According to r2SCAN+rVV10, Zn2GaAsTe2 [Imm2] has a larger of the average electron and hole effective masses of 0.43 m_0. According to r2SCAN+rVV10, HfS3 [P21/m] has a larger of the average electron and hole effective masses of 0.86 m_0. According to r2SCAN+rVV10, ZnGaSiAs<sub>3</sub> [#8] has a larger of the average electron and hole effective masses of 0.27 m_0. According to r2SCAN+rVV10, Ba<sub>3</sub>Pb<sub>5</sub>S<sub>8</sub> [#1] has a larger of the average electron and hole effective masses of 0.43 m_0. At the r2SCAN+rVV10 level, Tl2HfSnSe4 [C2/c] shows a larger of the average electron and hole effective masses of 0.35 m_0. At the r2SCAN level, BeGa<sub>2</sub>Se<sub>4</sub> [#121] shows a larger of the average electron and hole effective masses of 0.71 m_0. At the r2SCAN+rVV10 level, Cd3(BO3)2 [R-3c] shows a larger of the average electron and hole effective masses of 6.22 m_0 and an average effective mass m* of the heavier charge carrier relative to that of the lighter one of 17.92. According to r2SCAN+rVV10, CdZnSi<sub>2</sub>Sb<sub>4</sub> [#82] has a larger of the average electron and hole effective masses of 0.30 m_0. According to r2SCAN, NaGe<sub>3</sub>P<sub>3</sub> [#26] has a larger of the average electron and hole effective masses of 0.94 m_0.